DFT results

- GaScN2 (space group R-3m), +1% (0001) biaxial strain: DFT-PBEsol elastic strain energy 3.235 meV/atom, average in-plane normal stress (+ tensile, − compressive) 4.967 GPa